DFT results

optB88-vdW run on Hg₄S₃Se (I4/mmm, No. 139) finished: cell volume (16 atoms) = 364.0 Å³, volume per atom = 22.75 Å³